Simulation summary

Compound	Space group	Method	Result
Ni	Fm-3m	CHGNet 0.3.0 (machine-learned potential)	cell volume (4 atoms) 43.00 Å³
Nb7Cr	#65	DFT-HSE06	cell volume V 272.4 Å³; number of formula units Z 2; volume per atom 17.03 Å³
SrBiPO6	P312	DFT-r2SCAN	conventional cell volume (9 atoms) 120.8 Å³
LaCuOTe (lanthanum copper oxytelluride)	#129	SevenNet-l3i5 (machine-learned potential)	unit cell volume 164.0 Å³; number of formula units Z 2
beta-chromium phosphate	-	r2SCAN+U	conventional cell volume (Z = 4) 247.7 Å³; volume per atom 10.32 Å³
NiPd	#166	EAM (force field)	unit cell volume (hexagonal axes) 79.21 Å³; number of atoms in the cell 6; volume per atom 13.20 Å³
Al8P5As3	#6	DFT-PBEsol	unit cell volume 341.0 Å³; number of formula units Z 1; volume per atom 21.31 Å³
KNaCd2Bi2	P4mm	DFT-PBEsol	volume of the conventional unit cell (6 atoms) 185.8 Å³
Co3Pt7	#12	DFT-PBEsol	conventional cell volume (20 atoms) 276.6 Å³
Y2TaN3O	#71	DFT-r2SCAN	cell volume (Z = 2) 189.7 Å³
ErNiSb	#216	DFT-PBE	unit cell volume 257.6 Å³; number of atoms in the cell 12
LaAgAuGa2	#129	DFT-r2SCAN	unit cell volume 210.2 Å³; number of formula units Z 2; volume per atom 21.02 Å³